DFT results

Crystal; Space group; Theory; r2SCAN superconducting critical temperature from the anisotropic Eliashberg equations with any spin–orbit coupling (SOC) correction applied [K]
ZrPd2Cu; I4/mmm; anisotropic Eliashberg theory in r2SCAN; 0.0
indium(I) sulfide; R-3m; anisotropic Eliashberg theory in r2SCAN; 5.5